## AlB4N5 (space group I-4m2, No. 119), +1% strain applied along the [110] axis
PET-MAD-S 1.6 (machine-learned potential) results
energy relative to the unstrained cell: 1.109 meV/atom
uniaxial stress, positive in tension: 5.240 GPa

## ScNi5 (space group P6/mmm, No. 191), (0001) surface plane, top layer ScNi2, then 3 Ni
r2SCAN results
work function: 4.7 eV